formula & symmetry & functional & result \\
\hline
tetragonal Ba₂MgPd₄In₃ & P4̄m2, tetragonal & r²SCAN & nearest neighbours (Pd–In) 2.71 Å; nearest neighbours (Mg–Pd) 2.74 Å; nearest neighbours (Ba–Pd) 3.49 Å \\
PaHS2 & R3m & r2SCAN+rVV10 & nearest neighbours (Pa–H) 2.19 Å; nearest neighbours (Pa–S) 2.73 Å \\
tetragonal LaPdSi₃ & I4mm, tetragonal & r²SCAN & nearest neighbours (Pd–Si) 2.44 Å; nearest neighbours (La–Si) 3.18 Å \\
hexagonal TmAgSi & P6̄2m, hexagonal & r²SCAN & nearest neighbours (Ag–Si) 2.65 Å; nearest neighbours (Tm–Si) 2.91 Å \\
tetragonal Ni₅Rh₂Ir & I4/mmm, tetragonal & r²SCAN & nearest neighbours (Ni–Ir) 2.57 Å; nearest neighbours (Ni–Ni) 2.57 Å; nearest neighbours (Ni–Rh) 2.57 Å \\
orthorhombic ZrCoAs & Pnma, orthorhombic & r²SCAN & nearest neighbours (Co–As) 2.38 Å; nearest neighbours (Zr–As) 2.74 Å \\
CoV2O6·4H2O & C2/c & r2SCAN+U & nearest neighbours (O–H) 0.97 Å; nearest neighbours (V–O) 1.65 Å; nearest neighbours (Co–O) 2.03 Å \\
RbGaSnTe3 & Cmcm & r2SCAN+rVV10 & nearest neighbours (Ga–Te) 2.60 Å; nearest neighbours (Sn–Te) 3.09 Å; nearest neighbours (Rb–Te) 3.69 Å \\
Sr2Mg3ZnGe4 & P-4m2 & r²SCAN & nearest neighbours (Mg–Ge) 2.61 Å; nearest neighbours (Zn–Ge) 2.69 Å; nearest neighbours (Sr–Ge) 3.42 Å \\
orthorhombic Sc₃PdSe & Cmcm, orthorhombic & r²SCAN & nearest neighbours (Sc–Se) 2.64 Å; nearest neighbours (Sc–Pd) 2.69 Å \\
monoclinic Hg₃O(AsO₄) & P2₁/c, monoclinic & r²SCAN & nearest neighbours (As–O) 1.68 Å; nearest neighbours (Hg–O) 2.05 Å \\
orthorhombic NiSnGe & Pnma, orthorhombic & r²SCAN & nearest neighbours (Ni–Ge) 2.44 Å; nearest neighbours (Ni–Sn) 2.57 Å \\
tetragonal Na₃Hg₂ & P4₂/mnm, tetragonal & r²SCAN & nearest neighbours (Hg–Hg) 2.95 Å; nearest neighbours (Na–Hg) 3.12 Å \\
Mg4CoIn & Immm & r²SCAN & nearest neighbours (Co–Co) 2.37 Å; nearest neighbours (Mg–Co) 2.53 Å; nearest neighbours (Mg–In) 2.94 Å \\
monoclinic CsPmTiSe₄ & P2₁/m, monoclinic & r2SCAN+rVV10 & nearest neighbours (Ti–Se) 2.34 Å; nearest neighbours (Pm–Se) 2.98 Å; nearest neighbours (Cs–Se) 3.50 Å \\
tetragonal Hf₃Pd & P4/mmm, tetragonal & r²SCAN & nearest neighbours (Hf–Pd) 2.87 Å; nearest neighbours (Hf–Hf) 3.09 Å \\
orthorhombic CaAu₂ & Imma, orthorhombic & r²SCAN & nearest neighbours (Au–Au) 2.71 Å; nearest neighbours (Ca–Au) 3.18 Å \\
Ti3NiIr2Zn2Al & Amm2 & r²SCAN & nearest neighbours (Ni–Al) 2.39 Å; nearest neighbours (Ni–Zn) 2.44 Å; nearest neighbours (Ir–Al) 2.61 Å; nearest neighbours (Ti–Ir) 2.66 Å \\
K2NiFe(CN)6 & Fm-3m & r²SCAN & nearest neighbours (C–N) 1.17 Å; nearest neighbours (Fe–C) 1.87 Å; nearest neighbours (Ni–N) 2.04 Å; nearest neighbours (K–N) 3.63 Å \\
rhombohedral NpI₂F & R3m, rhombohedral & r2SCAN+rVV10 & nearest neighbours (Np–F) 2.44 Å; nearest neighbours (I–F) 3.27 Å; nearest neighbours (Np–I) 3.28 Å \\
monoclinic Rb₂Ba₂NpO₆ & C2/m, monoclinic & r²SCAN & nearest neighbours (Np–O) 2.07 Å; nearest neighbours (Ba–O) 2.63 Å; nearest neighbours (Rb–O) 2.86 Å \\
tetragonal TaCrRh₆ & P4/mmm, tetragonal & r²SCAN & nearest neighbours (Rh–Rh) 2.68 Å; nearest neighbours (Cr–Rh) 2.69 Å; nearest neighbours (Ta–Rh) 2.71 Å \\
monoclinic MgCd₂I₆ & C2/m, monoclinic & r2SCAN+rVV10 & nearest neighbours (Mg–I) 2.93 Å; nearest neighbours (Cd–I) 2.99 Å \\
tetragonal CdGaAlSe₄ & I4̄, tetragonal & r2SCAN+rVV10 & nearest neighbours (Al–Se) 2.40 Å; nearest neighbours (Ga–Se) 2.41 Å; nearest neighbours (Cd–Se) 2.65 Å \\